Sr₂MgRh₄Ge₃ (space group C222), Ga on the Ge site (Ga_Ge) (4-fold site), on 1 of 9 sublattice sites
functional: DFT (r2SCAN)
substitution energy: 0.03 eV

orthorhombic SiS₂, I on the S site (I_S), on 1 of 24 sublattice sites
functional: MACE-MPA-0 (machine-learned potential)
remark: doubtful: it includes the strain energy of another functional's geometry
substitution energy: 1.62 eV

omega-phase Ti, substitutional Ni dopant (Ni_Ti) (14-fold site), on 1 of 36 sublattice sites
functional: DFT-PBEsol
substitution energy: 0.31 eV

RhIrB₂O₆ (space group R3̄), Pb on the Ir site (Pb_Ir), on 1 of 4 sublattice sites
functional: BLYP
remark: doubtful: it includes the strain energy of another functional's geometry
substitution energy: -0.08 eV